First-principles data

## Ba3PbI2 (space group C2/c)
r²SCAN+rVV10 results
main component V_zz of the EFG tensor at Pb: -7.02 ×10²¹ V/m²
electric field gradient asymmetry η at the lead nucleus: 0.26

## CaMgAl3 (space group I-4m2)
r²SCAN results
net magnetization: 0.00 μB/atom

## Cs3KCo2Br8 (space group P-3m1)
r²SCAN+U+rVV10 results
splitting between the top valence band and the next same-spin band: 0.00 eV

## Ba1 Hf1 O6 Sr1 Zr1 (space group #4), n-type carriers
r²SCAN+SOC results
thermopower at room temperature for a doping level of 1e+18 cm⁻³: -482 uV/K
thermopower at room temperature for a doping level of 1e+19 cm⁻³: -291 uV/K
thermopower at room temperature for a doping level of 1e+20 cm⁻³: -139 uV/K
thermopower at room temperature for a doping level of 1e+21 cm⁻³: -53 uV/K

## Cu1 Dy3 Ge1 S7 (space group #173)
r²SCAN results
remark: signs depend on the cell's orientation
ionic contribution to the Pockels coefficient r33: 0.73 pm/V
ionic contribution to the Pockels coefficient r13: -1.02 pm/V
ionic contribution to the Pockels coefficient r51: -0.26 pm/V
ionic contribution to the Pockels coefficient r41: -0.04 pm/V

## Ba5 Br6 O4 Si1 (space group #15)
r²SCAN+rVV10 results
m_e* (4° from [10−1]): 0.47 m0
m_e* (9° from [101]): 0.70 m0
electron mass parallel to the b-axis: 0.75 m0

## As2 Ga5 P2 Sb1 (space group #5)
TASK results
calculated E_gap: 1.84 eV

## cubic ZrRu(110)/cubic TiW(110) [bcc (110)]
r²SCAN+rVV10 results
work of separation W_sep: 5.21 J m⁻²
shortest interfacial contact distance: 2.68 Å
contact potential across the interface: -0.26 eV

## Al on an InAs(001) substrate
r²SCAN results
energy per unit interface area: 0.749 J m⁻²

## LuMnO3 (space group P63cm)
r²SCAN+D3 results
effective isotropic shear modulus μ: 80.8 GPa
isotropic modulus of elasticity E: 211 GPa
orientation-averaged Poisson's ratio: 0.305
elastic tensor component C11: 244 GPa
elastic tensor component C12: 128 GPa
elastic tensor component C13: 135 GPa

## YbIrGe3 (space group I4mm)
r²SCAN results
interband contribution to ε_2 at 3 eV: 15
interband contribution to ε_2 at 5 eV: 9.4

## Cl6 Mn1 Rb1 Sb1 (space group #149)
r²SCAN+U+rVV10 results
energy above the convex hull: 43 meV atom⁻¹
ρ: 2.83 g cm⁻³
ΔH_f (incl. SOC): -1.478 eV atom⁻¹

## B2 Fe2 Nb1 (space group #139)
r²SCAN results
single-crystal elastic constant C11: 381 GPa
single-crystal elastic constant C12: 264 GPa
single-crystal elastic constant C13: 103 GPa
single-crystal elastic constant C33: 480 GPa
single-crystal elastic constant C44: 168 GPa
single-crystal elastic constant C66: 254 GPa

## La2 Ni1 Pd1 Zn4 (space group #38)
r²SCAN results
interband contribution to ε_2 at 3 eV: 12
interband contribution to ε_2 at 5 eV: 5.8

## Hf1 Ni4 Sb4 Ti2 (space group #121), n-type carriers
HSE06+SOC results
thermopower at 600 K for a doping level of 1e+18 cm⁻³: -646 uV/K
thermopower at 600 K for a doping level of 1e+19 cm⁻³: -452 uV/K
thermopower at 600 K for a doping level of 1e+20 cm⁻³: -260 uV/K
thermopower at 600 K for a doping level of 1e+21 cm⁻³: -101 uV/K

## Cs3SrMn2F9 (space group P-3m1)
r²SCAN+U results
net magnetization: 0.00 μB/atom